Task: estimate the r2SCAN result for PtMgSm2O6 (P2_1/c).
Answer: crystal density 8.59 g/cc and energy relative to competing phases -21 meV/atom

Q: What does r2SCAN+rVV10 give for Ba2Ni (P63mc)?
A: The Im ε_inter at ħω = 3 eV is 7.0 and the Im ε_inter at ħω = 5 eV is 2.0.